- Hf2Ni2Sn (P42/mnm): DFT (r2SCAN) width of the hyperbolic range of photon energy 0.00 eV, chroma C* 3, lightness L* 79, redness a* 2, yellowness b* 3, least plasma energy over polarisations 2.18 eV
- Mg3MnTe4 (P-4m2, No. 115), Vac_{Mg}⁰, 2f site (0.5, 0.5, 0.25), under Mg-rich conditions: r2SCAN+rVV10 defect formation energy 4.28 eV